Computed values

At the PBEsol+DMFT level, TiCo2Ni (P4/mmm) shows a γ of 24.560 mJ/(mol K²). At the r2SCAN+rVV10 level, Rb2NiMnSe4 (Fddd) shows an energy above hull (E_hull) of 65 meV per atom, a cohesive energy Ec of 3.48 eV/atom, a total DOS at the Fermi energy of 0.37 per eV per atom, a Sommerfeld constant without mass enhancement of 7.04 mJ/(mol K²) and a crystal density of 4.40 g cm⁻³. According to r²SCAN, Zr2Si (I4/mcm) has a lowest zone-centre optic mode frequency (negative when imaginary) of 151.5 cm^-1, a mean linear thermal expansivity at 300 K of 6.906 ppm/°C, a linear thermal expansion coefficient perpendicular to the c axis at 300 K of 5.069 ppm/°C, a c-axis coefficient of thermal expansion (CTE) at 300 K of 10.58 ppm/°C, a mean Gruneisen parameter ⟨γ⟩ (300 K) of 1.384 and a molar heat capacity at constant pressure and 300 K of 69.69 J/(mol K). At the r²SCAN level, Ca2YPt7P3 (I-4m2) shows an energy above hull (E_hull) of 0.0 meV per atom, a cohesive energy Ec of 5.62 eV/atom, a total DOS at the Fermi energy of 0.31 per eV per atom, a Sommerfeld constant without mass enhancement of 9.5 mJ/(mol K²), a crystal density of 11.86 g cm⁻³ and a ΔEf with SOC of -1.103 eV/atom. According to PBEsol+DMFT, the (0 1 0) surface of TaRuSi (P2_1/m) (5.6 Å film) has a γ of 6.960 mJ/(mol K²). At the r²SCAN level, Gd3InO6 (R-3) shows a 300 K volume of 15.19 Å^3/atom, a density ρ at T = 300 K of 7.46 g cm⁻³, a static bulk modulus B0 of 146 GPa, a bulk modulus B at 0 K of 144 GPa, a bulk modulus B at 300 K of 142 GPa and a heat capacity Cp at 300 K of 209 J/(mol K). At the r²SCAN level, Ca4Pd (I4_1/amd) shows an energy above hull (E_hull) of 21 meV per atom, a cohesive energy Ec of 2.80 eV/atom, a total DOS at the Fermi energy of 0.62 per eV per atom, a Sommerfeld constant without mass enhancement of 7.30 mJ/(mol K²) and a crystal density of 2.50 g cm⁻³. At the r²SCAN level, Th3P4 (I-43d) shows a phonon entropy at 50 K of 25.2 J/(mol K), a phonon entropy at 100 K of 77.0 J/(mol K), a phonon entropy at 200 K of 165.9 J/(mol K), a phonon entropy at 298 K of 228.2 J/(mol K), a phonon entropy at 600 K of 345.8 J/(mol K) and a phonon entropy at 1000 K of 433.3 J/(mol K). Measurements on Th3P4 (I-43d) find a standard entropy of 53 cal/(mol K) (single crystal, 298 K).